First-principles data

Q: What does r²SCAN give for a C self-interstitial in Al4Hf2C5 (R-3m) (remark: with the framework broken)?
A: The binding energy of a single interstitial C atom is -2.33 eV.